Simulation summary

tetragonal CuAgInPd [P4mm] by GGA-PBEsol => unit cell volume (Z = 1) 63.75 Å³, volume per atom 15.94 Å³
tetragonal In$_{3}$AgSb$_{2}$Te$_{2}$ [P$\bar{4}$m2] by SCAN+rVV10 => cell volume V (Z = 1) 270.5 Å³
Fe4Al3 [I4/mmm] by r²SCAN => cell volume V 178.1 Å³, number of atoms in the cell 14, volume per atom 12.72 Å³
rhombohedral Ga$_{2}$NaRbBr$_{8}$ [R$\bar{3}$] by r²SCAN+rVV10 => volume of the unit cell (hexagonal axes) 1134 Å³, number of formula units Z 3, volume per atom 31.50 Å³
monoclinic InCr$_{2}$Sc$_{6}$S$_{3}$ [C2/m] by HSE (remark: not the ground state) => volume of the conventional unit cell (Z = 2) 488.7 Å³, volume per atom 20.36 Å³
orthorhombic BiSr$_{4}$Sb [Fmm2] by MACE-MPA-0 (machine-learned potential) => cell volume 927.6 Å³, number of atoms in the cell 24
cubic antiperovskite K$_{3}$BrO by PET-OMat-S (machine-learned potential) => cell volume (5 atoms) 147.0 Å³
tetragonal Sn$_{2}$Pt$_{2}$TaY [I$\bar{4}$2d] by r²SCAN => unit cell volume (24 atoms) 524.2 Å³
monoclinic AuPd$_{2}$ [C2/c] by BLYP => cell volume 210.5 Å³, number of formula units Z 4
orthorhombic CuMgRbSe$_{2}$ [Cmme] by r²SCAN+SOC => unit cell volume 543.9 Å³, number of atoms in the cell 20
tetragonal Mo$_{8}$V$_{3}$Ti [P$\bar{4}$m2] by PET-OMat-S (machine-learned potential) => volume of the conventional unit cell 197.2 Å³, number of formula units Z 1
monoclinic ReNiLaO$_{6}$ [P2$_{1}$/m] by r²SCAN+U => cell volume V 231.8 Å³, number of formula units Z 2, volume per atom 12.88 Å³